crystal & space group & case & method & remark & result \\
\hline
BaSr5Ni2O8 & C2 & - & r2SCAN+rVV10 & - & formation energy per atom -2.49 eV/atom \\
BaF$_{10}$Ti$_2$ & C2/c & Y$_\text{Ba}$ center & r2SCAN with HSE06 band edges & further charges may be stable & ε(+1/0) − E$_v$ 4.44 eV; E$_c$ − ε(+1/0) 1.76 eV \\
Cs2SrNb2O7 & C2/m & - & r2SCAN & - & magnitude of C$_Q$(Sr) 4.97 MHz; highest ν$_{NQR}$(Sr) 0.821 MHz; electric field gradient V$_{zz}$ at Nb -11.7 ×10²¹ V/m²; EFG asymmetry parameter η at the Nb site 0.05; magnitude of C$_Q$(Nb) 90.5 MHz; highest ν$_{NQR}$(Nb) 15.1 MHz \\
hexagonal La2O3 & P-3m1 & F on O's site next to Ge on La's site & HSE06 & - & complex binding energy (energy cost of separating the pair) for F$_\text{O}^{+1}$ + Ge$_\text{La}^{+1}$ → (F$_\text{O}$–Ge$_\text{La}$)$^{+2}$ 0.25 eV; complex binding energy (energy cost of separating the pair) for F$_\text{O}^{+1}$ + Ge$_\text{La}^{-1}$ → (F$_\text{O}$–Ge$_\text{La}$)$^{0}$ 0.38 eV; complex binding energy (energy cost of separating the pair) for F$_\text{O}^{-1}$ + Ge$_\text{La}^{-3}$ → (F$_\text{O}$–Ge$_\text{La}$)$^{-4}$ 1.70 eV \\
AgInSSe & I212121 & - & WC & doubtful: it includes the strain energy of another functional's geometry & formation energy per atom -0.40 eV/atom \\
La4InSn3 & Pmm2 & - & r2SCAN & - & 5d orbital population per La atom (occupied states) 2.1; occupied La 5d band centre relative to E$_F$ -1.58 eV; 4f orbital population per La atom (occupied states) 0.1; occupied La 4f band centre relative to E$_F$ -1.35 eV; 5s orbital population per In atom (occupied states) 1.2; occupied In 5s band centre relative to E$_F$ -5.35 eV \\
BCrLiO$_3$ & P-1 & - & r2SCAN+U & - & energy above the ground-state hull 111 meV per atom; mass density 3.33 g/cm^3 \\
Ba2Ta8O11 & I4/mmm & interstitial He & r2SCAN & - & E$_b$ of one added He atom -1.42 eV; effective volume of one added helium atom 3.8 Å³; net spin moment change of the simulation cell after inserting one helium atom 0.00 μB \\
AmTaF7 & P21/m & - & r2SCAN & - & absolute value of the spin moment μ$_S$ at the Am site (SOC included) 5.99 μB; net spin moment with SOC 6.85 μB per formula unit \\
ordered Sr$_3$SbAs$_{0.5}$P$_{0.5}$ & P2$_1$/c & - & r2SCAN+rVV10 & - & energy above the ground-state hull 10 meV per atom; E$_{coh}$ 3.67 eV/atom; mass density 3.95 g/cm^3; formation energy per atom including spin-orbit coupling -1.282 eV/atom \\
In$_2$O$_3$ & R-3 & - & r2SCAN+D3(BJ)-ATM & - & static dielectric constant 11.2 \\
Al$_2$Ru$_3$W & Cmmm & - & LAK & - & density of states within about 0.4 eV of the Fermi energy 0.213 states/eV per atom \\